triclinic C7H14N4OS (P-1) was studied in r2SCAN+rVV10, where its occupation n_2p per C atom equals 2.8, its occupied C 2p band centre relative to the VBM equals -5.24 eV, its occupation n_1s per H atom equals 0.6, its occupied H 1s band centre relative to the VBM equals -5.61 eV, its occupation n_2p per O atom equals 4.5 and its occupied O 2p band centre relative to the VBM equals -4.93 eV.

tetragonal ordered Cs0.5Rb1.5S (P-4m2) was studied in DFT (PBEsol), where its ΔE_f equals -1.05 eV atom⁻¹.